Calculated properties

With r²SCAN, we obtain for As4MoTa4 (I4/m, #87) an interband ε_2 at 0.5 eV of 63, an interband ε_2 at 0.75 eV of 39, an interband ε_2 at 1 eV of 30, an interband ε_2 at 1.25 eV of 28, an interband ε_2 at 1.5 eV of 27 and an interband ε_2 at 2 eV of 20.